DFT results

Pd3Ag (Cmmm) by r2SCAN+D3(BJ)-ATM => unit cell volume 122.2 Å³, number of atoms in the cell 8, volume per atom 15.27 Å³
InNbO4 (C2/m) by GGA-PBEsol => unit cell volume 681.7 Å³, number of atoms in the cell 48
AgCu5 (P-62m) by HISS => unit cell volume 78.18 Å³, number of formula units Z 1, volume per atom 13.03 Å³
Si2N2O (Cmc21) by LDA => unit cell volume (20 atoms) 232.3 Å³
PtGe (Imm2) by GGA-PBEsol => unit cell volume (Z = 8) 298.4 Å³
Cu2RhAl3 (Cmmm) by HISS+SOC => unit cell volume 156.7 Å³, number of atoms in the cell 12
Li3Zn2SbO6 (C2/m) by r²SCAN => unit cell volume 230.4 Å³, number of formula units Z 2
Zn3GaAlO6 (R3m) by r²SCAN => unit cell volume (hexagonal axes) 356.4 Å³, number of formula units Z 3